First-principles data

| Compound | Symmetry | Functional | Remark | ω_max(Γ) [cm⁻¹] |
|---|---|---|---|---|
| Co7Na4O16 | P21 | PET-OMat-S (machine-learned potential) | without LO-TO splitting | 661 |
| Ti5Te4 | I4/m | r2SCAN | without LO-TO splitting | 276 |
| NbTi2SiC4 | P3m1 | MACE-MPA-0 (machine-learned potential) | without LO-TO splitting | 574 |
| Sn2NiCuPd | P3m1 | HSE06 | without LO-TO splitting | 220 |
| AgNiF3 | Pnma | r2SCAN+U | without LO-TO splitting | 514 |
| NiCo4Fe5 | P4/mmm | MACE-MPA-0 (machine-learned potential) | without LO-TO splitting | 259 |
| Bi2SrO4 | R-3m | HSE06+D3 | without LO-TO splitting | 718 |
| CuHg2InTe4 | I-42m | r2SCAN | without LO-TO splitting | 161 |